rock-salt zirconium(IV) carbide by r²SCAN+rVV10 → unit cell volume 104.0 Å³, number of atoms in the cell 8
LaNi2P2 (space group I4/mmm) by DFT-PBE → volume of the unit cell (Z = 2) 155.7 Å³
Ge13Sb13Te32 (space group P1) by r²SCAN+rVV10 → volume of the conventional unit cell (58 atoms) 1803 Å³
InGaAl2P3As (space group Ima2) by GFN1-xTB (tight binding) → unit-cell volume 726.5 Å³, number of formula units Z 4
lanthanum indium germanide (La5In2Ge) (space group Pbam) by DFT-r2SCAN → volume of the unit cell (16 atoms) 508.6 Å³, volume per atom 31.79 Å³
Li12As2BiP (space group Imm2) by DFT-r2SCAN → cell volume 534.2 Å³, number of atoms in the cell 32
AgIn intermetallic (space group C2/m) by DFT-PBEsol → unit cell volume (4 atoms) 80.76 Å³, volume per atom 20.19 Å³
Cs3CdGaO4 (space group P212121) by DFT-r2SCAN → unit cell volume (Z = 4) 808.2 Å³